Simulation summary

When Ta3Nb (space group Cmcm) is calculated with r2SCAN+D3(BJ)-ATM+SOC, the cell volume (16 atoms) is 286.3 Å³ and the volume per atom is 17.90 Å³.
We ran HSEsol on AlWMoTi3 (space group I4/mmm) and found that its cell volume (24 atoms) is 375.5 Å³.